Computed values

According to DFT-PBEsol, SiSSe (space group I212121) has a Debye temperature from elastic constants of 264.4 K.
At the DFT-PBEsol level, orthorhombic MoPtCo (space group Cmmm) shows a Debye temperature from elastic constants of 416.9 K.
At the DFT-r2SCAN level, orthorhombic In₄P₂NSb (space group Pmm2) shows a Debye temperature from elastic constants of 274.9 K.
At the DFT-PBEsol level, trigonal CsIrS₂ (space group P3̄m1) shows a Debye temperature from elastic constants of 283.1 K.
According to DFT-HSE06, TiNbMoAl (space group P4mm) has a Debye temperature from elastic constants of 461.5 K.
At the DFT-r2SCAN level, rhombohedral In₄BSb₅ (space group R3m) shows a Debye temperature from elastic constants of 204.4 K.
At the DFT-HSE06 level, LiYbTe2 (space group R-3m) shows a Debye temperature from elastic constants of 199.8 K.
At the DFT (LDA) level, monoclinic Cs₂TlInCl₄ (space group P2/m) shows a Debye temperature from elastic constants of 140.0 K.